Simulation summary

At the rev-vdW-DF2 level, a sheet of ordered FeS0.5Se0.5 in P4mm (number of layers: 4) (remark: doubtful) shows a cleaving energy of 0.41 J m⁻². According to PBE+D3(BJ), a sheet of ordered Sn0.5Ge0.5S2 in I41/a (number of layers: 3) has a cleaving energy of 0.32 J m⁻². According to r2SCAN+rVV10, a sheet of PbBr2 in P3m1 (2 layers) has a cleaving energy of 0.18 J m⁻². According to PBE+D3(BJ), a sheet of ZrSSe in P3m1 (2 layers) has a cleaving energy of 0.45 J m⁻². At the PBE+D3(BJ) level, a sheet of InAl2GaSe6 in Cm (1 layer) shows a cleaving energy of 0.43 J m⁻². At the PBE+D3(BJ) level, a sheet of Sb2Se2Te in R3m (1 layer) shows a cleaving energy of 0.46 J m⁻². At the PET-OMat-S+D3(BJ) (machine-learned potential) level, a sheet of beta-gallium selenide in P63/mmc (number of layers: 3) shows a cleaving energy of 0.30 J m⁻². According to DFT (LDA), a sheet of MoSeTe in R3m (number of layers: 2) has a cleaving energy of 0.29 J m⁻². According to PBE+D3(BJ), a sheet of ordered InTe0.5Se0.5 in R3m (number of layers: 3) has a cleaving energy of 0.33 J m⁻². At the DFT (LDA) level, a sheet of Sn2TeS2Se in Cm (1 ML) shows a cleaving energy of 0.31 J m⁻². According to r2SCAN+D3(BJ), a sheet of ZrPtS2Se2 in Pm (number of layers: 2) has a cleaving energy of 0.40 J m⁻². At the PBE+D3(BJ) level, a sheet of SnZnTe2 in R3m (number of layers: 3) shows a cleaving energy of 0.48 J m⁻².